When Ti5TaC6 in C2/m is calculated with r²SCAN, the unit-cell volume (24 atoms) is 247.4 Å³. When Eu3InO in Pm-3m is calculated with GGA-PBE, the volume of the conventional unit cell (5 atoms) is 127.5 Å³. When tetragonal GaRbTe2 in I4/mcm, tetragonal is calculated with r²SCAN+rVV10, the volume of the conventional unit cell (Z = 4) is 536.8 Å³. We ran MACE-MPA-0 (machine-learned potential) on tetragonal BaLi2Te2 in I4/mmm, tetragonal and found that its unit cell volume (Z = 2) is 289.4 Å³ and its volume per atom is 28.94 Å³. We ran r²SCAN+rVV10 on monoclinic AlAs4Mn3Mo in Pm, monoclinic and found that its volume of the unit cell (Z = 8) is 1295 Å³. We ran r²SCAN on rhombohedral Bi2HgO6Pd in R3, rhombohedral and found that its unit cell volume (hexagonal axes, Z = 3) is 425.1 Å³ and its volume per atom is 14.17 Å³. We ran r²SCAN+D4 on triclinic F3N3O2Zr4 in P1, triclinic and found that its volume of the unit cell (12 atoms) is 148.2 Å³. When orthorhombic Ni6TaV in Pmm2, orthorhombic is calculated with r²SCAN, the volume of the unit cell is 91.86 Å³, the number of formula units Z is 1 and the volume per atom is 11.48 Å³.